Computed values

r2SCAN gives EuZn2As2 (space group P-3m1) a shear modulus of 37.8 GPa and a Young's modulus of 95 GPa.